First-principles data

Calculations on Föppl-structure lithium peroxide with r2SCAN+rVV10 yield a magnetic moment per formula unit of 0.00 μB.

With r²SCAN, we obtain for Ho6RuO12 in R-3, No. 148 (remark: 4f moments left out; the magnetic order is undecided) a magnetic moment per formula unit of 2.00 μB.

With BEEF-vdW, we obtain for Fe3Ir5 in P2/m, No. 10 a magnetic moment per formula unit of 0.00 μB.

Calculations on KNaIn2Te4 in P4/mcc, No. 124 with r2SCAN+rVV10 yield a magnetic moment per formula unit of 0.00 μB.